- half-Heusler MnAuSn: r²SCAN isochoric heat capacity (50 K) 31.5 J/(mol K), isochoric heat capacity (100 K) 57.0 J/(mol K), isochoric heat capacity (200 K) 69.6 J/(mol K), isochoric heat capacity (298 K) 72.3 J/(mol K), isochoric heat capacity (600 K) 74.1 J/(mol K), isochoric heat capacity (1000 K) 74.7 J/(mol K)
- MnV4Co2Pd (space group I4/mmm): PBEsol+DMFT electronic heat capacity coefficient γ 88.00 mJ/(mol K²)
- Nb6VAu (space group Cmmm): r²SCAN energy above hull 63 meV/atom, cohesive energy 5.86 eV/atom, states at Fermi level 0.90 per eV per atom, unenhanced Sommerfeld coefficient 16.88 mJ/(mol K²), density 9.67 g/cm³, formation energy with spin-orbit coupling -0.040 eV/atom
- Cu2InTe3 (space group Cc): r2SCAN+rVV10 energy above hull 2 meV/atom, cohesive energy 3.31 eV/atom, states at Fermi level 0.41 per eV per atom, unenhanced Sommerfeld coefficient 5.76 mJ/(mol K²), density 6.21 g/cm³, formation energy with spin-orbit coupling -0.239 eV/atom
- tantalum monoboride (TaB) (space group Cmcm): r2SCAN, harmonic, at constant volume harmonic heat capacity at 298 K by r2SCAN 37.0 J/(mol K) [observed: heat capacity = 47.34 J/(mol K) (CrB type)]
- CaY2TiP4 (space group P2/m): PBEsol+DMFT electronic heat capacity coefficient γ 3.168 mJ/(mol K²)
- Ti2AlN (space group P6_3/mmc): r²SCAN vibrational entropy (50 K) 1.2 J/(mol K), vibrational entropy (100 K) 11.2 J/(mol K), vibrational entropy (200 K) 42.4 J/(mol K), vibrational entropy (298 K) 70.4 J/(mol K), vibrational entropy (600 K) 131.6 J/(mol K), vibrational entropy (1000 K) 180.4 J/(mol K)
- BiGeSbO6 (space group P312): r²SCAN isochoric heat capacity (50 K) 29.7 J/(mol K), isochoric heat capacity (100 K) 68.4 J/(mol K), isochoric heat capacity (200 K) 130.5 J/(mol K), isochoric heat capacity (298 K) 167.4 J/(mol K), isochoric heat capacity (600 K) 207.0 J/(mol K), isochoric heat capacity (1000 K) 217.8 J/(mol K)